Simulation summary

| formula | space group | system | method | remark | surface electron affinity [eV] |
|---|---|---|---|---|---|
| MoReS4 | Cm | two-dimensional structure, thickness of 2 layers | r2SCAN+rVV10+SOC | doubtful | 4.62 |